Calculated properties

| formula | space group | case | theory | remark | result |
|---|---|---|---|---|---|
| wurtzite CdTe | - | Cr_Cd defect | r²SCAN+rVV10 with HSE06 band edges | - | unpaired electrons (charge +1) 3; unpaired electrons (charge 0) 4; unpaired electrons (charge -1) 5 |
| MgGa2GeN4 | I-42m | N vacancy | r²SCAN with HSE06 band edges | - | unpaired electrons (charge +3) 0.00; unpaired electrons (charge +2) 1; unpaired electrons (charge +1) 0.00; unpaired electrons (charge 0) 1; unpaired electrons (charge -1) 0.00 |
| matlockite-type ClFSr | - | F_i defect | r²SCAN with HSE06 band edges | further charges may be stable | unpaired electrons (charge +1) 0.00; unpaired electrons (charge 0) 1; unpaired electrons (charge -1) 0.00 |
| Al6Ca4O13 | I-43m, #217 | N_O defect, on the 24g position, fractional coordinates 0.14, 0.14, 0.41 | r²SCAN with HSE06 band edges | - | unpaired electrons (charge 0) 1; unpaired electrons (charge -1) 0.00 |